Calculated properties

the Boltzmann equation for a metal (r2SCAN, scaled by Ziman's formula, with PBEsol's spin-orbit correction) gives Li2AuGa (F-43m) a phonon-limited resistivity at 77 K by Ziman's formula in r2SCAN, with any correction for spin-orbit coupling of 1.61 μΩ cm.